Computed values

Sc4Ag3Rh (space group Im-3m) by WC (remark: doubtful: it includes the strain energy of another functional's geometry) → energy of mixing from ScRh and ScAg in the Pm-3m structure 36.30 meV/atom